Crystal  Space group  Method  Conventional cell volume (hexagonal axes, 18 atoms) [Å³]  Volume per atom [Å³]
tungsten diboride  R-3m  r²SCAN  164.3  9.130